First-principles data

crystal & space group & case & functional & remark & result \\
\hline
MoFeP2 & P6_3/mmc, no. 194 & - & r2SCAN meta-GGA & - & EFG Vzz (P) -0.10 ×10²¹ V/m²; phosphorus electric field gradient (EFG) asymmetry parameter 0.00 \\
Bi2SnSe4 & R-3m, no. 166 & conduction electrons & HSE06+SOC & - & Seebeck coefficient S at T = 300 K and doping concentration 1e+18 cm⁻³ -245 uV/K; Seebeck coefficient S at T = 300 K and doping concentration 1e+19 cm⁻³ -103 uV/K; Seebeck coefficient S at T = 300 K and doping concentration 1e+20 cm⁻³ -38 uV/K \\
Ga0.4375Al0.5625N/Ga0.5625Al0.4375N on GaN(0001) & - & - & HSE06+SOC & this method failed a lab check: barrier for holes & band offset VBM(Al0.5625Ga0.4375N) − VBM(Al0.4375Ga0.5625N) -0.050 eV \\
C16H12FNO3 & P-1, no. 2 & - & r2SCAN+rVV10 shifted to the HSE06 gap & - & E_onset (direct absorption, α = 1/μm) 3.53 eV; theoretical offset of the absorption onset above the band gap 0.11 eV; E_onset (direct absorption, α = 10/μm) 4.32 eV; α at 589 nm (direct transitions only) 0.00 per μm; ideal PCE at 0.5 μm absorber thickness (direct transitions only) 0.6 % \\